* Rh(111) on ZnF2(100) (rutile structure): r²SCAN+rVV10 spacing 2.02 Å
* orthorhombic Ba3InSb3 (#64): r²SCAN+rVV10 energy above hull 0.0 meV/atom, cohesive energy 3.65 eV/atom, density 5.28 g/cm³, formation energy with spin-orbit coupling -1.121 eV/atom
* double perovskite Sr2InOsO6 (001) surface, terminated by 2 O, with InOs beneath, from the bulk band edges: DFT (r2SCAN) surface ionization energy 4.72 eV
* Ba2Sc2Si2O (I4/mmm): r²SCAN+rVV10 sunlight absorbed by an opaque piece 58 %, daylight through a 10 nm film 36 %, width of hyperbolic range 0.00 eV, mean interband ε2 from 800 to 2500 nm 16
* BiSbTe2S (R3m), holes: HSE06 with spin–orbit coupling Seebeck coefficient at 900 K (doping 1e+19 per cm³) 133 μV/K, Seebeck coefficient at 900 K (doping 1e+20 per cm³) 238 μV/K, Seebeck coefficient at 900 K (doping 1e+21 per cm³) 116 μV/K
* trigonal PbBiPuO6 (#163): DFT (r2SCAN) net moment 0.00 μB per atom
* SrInF5 (C2/c): DFT (r2SCAN) mean Bader basin volume (Sr) 17.3 Å³, mean Bader basin volume (In) 11.3 Å³, mean Bader basin volume (F) 17.8 Å³
* triclinic Sb16Se21S3 (#2): r²SCAN+rVV10 shear modulus 14 GPa, Young's modulus 35 GPa
* monoclinic CsCu3TiSe4 (#11): r²SCAN+rVV10 mean Bader charge (Cs) 0.82 e, mean Bader charge (Cu) 0.34 e, mean Bader charge (Ti) 1.60 e, mean Bader charge (Se) -0.86 e
* tetragonal ScHfIr6 (#123): DFT (r2SCAN) mean Bader charge (Sc) 1.64 e, mean Bader charge (Hf) 1.90 e, mean Bader charge (Ir) -0.59 e
* orthorhombic V2O3F (#38), temperature: 300 K: r²SCAN+U cubic forces at classical thermal displacements percent of harmonic 17, four phonon percent of heat carrying phonons scattering 6, tunnelling percent of conductivity 2
* orthorhombic CsLaZnTe3 (#63): DFT (r2SCAN) net moment 0.00 μB per atom